Simulation summary

Compound & Space group & Method & Unit cell volume [Å³] & Number of atoms in the cell \\
\hline
CdO (cadmium oxide) & No. 225 & r²SCAN & 105.4 & 8 \\